{"formula": "La2AuGe", "sg": "Fm-3m", "case": "(110) surface, 10.5 Å film", "xc": "r2SCAN+SOC", "DOS within ~0.2 eV of E_F [states/eV per atom]": 0.855}
{"formula": "MoW2Se3Te3", "sg": "P3m1", "xc": "WC", "DOS within ~0.2 eV of E_F [states/eV per atom]": 0.371}
{"formula": "TlCuHfS3", "sg": "Pnma", "case": "(100) surface plane", "xc": "r²SCAN", "VBM depth below vacuum [eV]": 4.07}
{"formula": "CrPSeS3", "sg": "C2/m", "case": "evaluated at temperature T = 300 K", "xc": "r2SCAN+rVV10", "50% thermal conductivity accumulation frequency at 100 nm grain size [cm-1]": 61, "90% thermal conductivity accumulation frequency at 100 nm grain size [cm-1]": 153}
{"formula": "Fe21Al2B6", "sg": "Fm-3m", "xc": "r²SCAN", "local magnetic moment on Al [μ_B]": -0.12, "local magnetic moment on B [μ_B]": -0.20}
{"formula": "Ca2AgCu4As3", "sg": "C222", "xc": "HSE", "DOS within ~0.4 eV of E_F [states/eV per atom]": 0.214}
{"formula": "MgAg2", "sg": "I4/mmm", "xc": "r²SCAN", "spectral position of the reflectivity minimum [nm]": 430, "reflectance at the local minimum of the reflection spectrum [%]": 46}
{"formula": "alpha-TiNBr", "xc": "HSE", "calculated E_g (direct) [eV]": 1.60}
{"formula": "NaGaBr3", "sg": "C2/m", "xc": "GGA-PBEsol", "calculated VBM–CBM gap [eV]": 3.17}
{"formula": "PrCo5P3", "sg": "Pnma", "xc": "r²SCAN", "NN Co–P separation [Å]": 2.13, "NN Pr–P separation [Å]": 2.86}
{"formula": "I-42d CuInTe2(110) on P3221 SiO2(01-11)", "xc": "r2SCAN+rVV10", "interfacial work of separation [J m⁻²]": 0.07, "shortest film–substrate distance [Å]": 1.99, "interfacial dipole [eV]": -0.82}
{"formula": "Sr2NiIr2", "sg": "Immm", "xc": "r²SCAN", "C44 [GPa]": 25.6, "C55 [GPa]": 26.7, "C66 [GPa]": 44.0}